First-principles data

## NaCaPt₆Ag₂B₂ (P6/mmm)
DFT (r2SCAN) results
cell volume (12 atoms): 199.4 Å³